First-principles data

[r2SCAN] Nb4TiHf [#2]: real part of the dielectric constant at a wavelength of 633 nm = -9.4, imaginary part of the dielectric function at 633 nm = 18
[r2SCAN] Rh2Mg2As [#127]: real part of the dielectric constant at a wavelength of 633 nm = 3.8, imaginary part of the dielectric function at 633 nm = 18
[r2SCAN] Sn2AgLa8 [#12]: real part of the dielectric constant at a wavelength of 633 nm = -4.7, imaginary part of the dielectric function at 633 nm = 18
[r2SCAN] NbPt4Be3 [P4/mmm]: real part of the dielectric constant at a wavelength of 633 nm = -2.3, imaginary part of the dielectric function at 633 nm = 24
[r2SCAN] Ga2Ni3La [#191]: real part of the dielectric constant at a wavelength of 633 nm = -4.0, imaginary part of the dielectric function at 633 nm = 20
[r2SCAN] Zn6PtPdBa2 [#225]: real part of the dielectric constant at a wavelength of 633 nm = 8.9, imaginary part of the dielectric function at 633 nm = 13
[r2SCAN] InZnHo [#194]: real part of the dielectric constant at a wavelength of 633 nm = -2.0, imaginary part of the dielectric function at 633 nm = 12
[r2SCAN] CrSbS2 [#166]: real part of the dielectric constant at a wavelength of 633 nm = 7.4, imaginary part of the dielectric function at 633 nm = 10
[r2SCAN] InZnCa6 [#139]: real part of the dielectric constant at a wavelength of 633 nm = -9.4, imaginary part of the dielectric function at 633 nm = 4.7
[r2SCAN] Sc4Ni2CuZn [R-3m]: real part of the dielectric constant at a wavelength of 633 nm = 1.3, imaginary part of the dielectric function at 633 nm = 7.0
[r2SCAN] ZrZn22 [Fd-3m]: real part of the dielectric constant at a wavelength of 633 nm = -16, imaginary part of the dielectric function at 633 nm = 44
[r2SCAN] Sn2Al3AgY3 [#189]: real part of the dielectric constant at a wavelength of 633 nm = -0.08, imaginary part of the dielectric function at 633 nm = 22